Simulation summary

1. CaGaAl (C2/m): r²SCAN (remark: metallic, and in good metals electrons carry most of the heat) B/G 1.51, longitudinal sound velocity 5.49 km/s, vt 3.26 km/s, mean sound speed 3.61 km/s, TD 385 K, minimum phonon thermal conductivity 0.86 W m⁻¹ K⁻¹
2. LaMn5Si3 (Cmcm): r²SCAN N_5d(EF) of La in states/(eV·La atom) 0.51, N_4f(EF) of La in states/(eV·La atom) 0.078, N_3d(EF) of Mn in states/(eV·Mn atom) 0.70, N_3p(EF) of Si in states/(eV·Si atom) 0.14
3. BaBi(CO3)2 (C2/c): r²SCAN 2p orbital population per C atom (occupied states) 1.3, mean energy of the filled carbon 2p states measured from the Fermi level -7.91 eV, 2p orbital population per O atom (occupied states) 4.7, mean energy of the filled oxygen 2p states measured from the Fermi level -5.14 eV
4. β-gallium oxide (C2/m), S_O–S_O pair: HSE association energy ((S_O-S_O)^2+ formed from S_O^0 + S_O^2+, > 0 is attractive) 1.08 eV, association energy ((S_O-S_O)^0 formed from S_O^0 + S_O^0, > 0 is attractive) -0.04 eV